crystal	symmetry	functional	result
MnAlBr6	C2/m	r2SCAN+U+rVV10	E(VB) − E(VB−1) in the spin channel of the valence-band maximum 0.00 eV
NiIn2Se4	P1	r2SCAN+rVV10	E(VB) − E(VB−1) in the spin channel of the valence-band maximum 0.32 eV
monoclinic rubidium lanthanum cerium oxide Rb3La2CeO6	No. 12	r2SCAN+U	E(VB) − E(VB−1) in the spin channel of the valence-band maximum 2.87 eV; magnitude of the VBM offset between spin channels 2.88 eV
triclinic K2Mo(BO3)2	No. 2	r2SCAN+U	E(VB) − E(VB−1) in the spin channel of the valence-band maximum 0.52 eV
tetragonal BaCu4TiO(PO4)4	No. 90	r2SCAN	E(VB) − E(VB−1) in the spin channel of the valence-band maximum 0.01 eV
rhombohedral dysprosium iridium oxide Dy6IrO12	No. 148	r2SCAN	E(VB) − E(VB−1) in the spin channel of the valence-band maximum 0.02 eV
rhombohedral rubidium thallium uranium bromide RbTl2UBr6	No. 146	r2SCAN+U	E(VB) − E(VB−1) in the spin channel of the valence-band maximum 0.00 eV; magnitude of the VBM offset between spin channels 1.87 eV
monoclinic rubidium thallium uranium bromide RbTl2UBr8	No. 10	r2SCAN+rVV10	E(VB) − E(VB−1) in the spin channel of the valence-band maximum 0.00 eV
Li2VBr2Cl2	Cmmm	r2SCAN+U	E(VB) − E(VB−1) in the spin channel of the valence-band maximum 0.00 eV
monoclinic potassium lead chromium bromide KPb2CrBr8	No. 10	r2SCAN+U+rVV10	E(VB) − E(VB−1) in the spin channel of the valence-band maximum 0.05 eV
monoclinic CaFeGe2O6	No. 14	r2SCAN+U	E(VB) − E(VB−1) in the spin channel of the valence-band maximum 0.00 eV
trigonal iron molybdenum chloride FeMoCl6	No. 163	r2SCAN+U+rVV10	E(VB) − E(VB−1) in the spin channel of the valence-band maximum 0.04 eV
BiCu7O12	Im-3	r2SCAN	E(VB) − E(VB−1) in the spin channel of the valence-band maximum 0.00 eV
monoclinic OsSe2Br12	No. 12	r2SCAN+rVV10	E(VB) − E(VB−1) in the spin channel of the valence-band maximum 0.34 eV
triclinic C6H16Br4CuN2	No. 2	r2SCAN+rVV10	E(VB) − E(VB−1) in the spin channel of the valence-band maximum 0.00 eV
monoclinic barium silver magnesium fluoride BaAgMgF6	No. 12	r2SCAN	E(VB) − E(VB−1) in the spin channel of the valence-band maximum 0.12 eV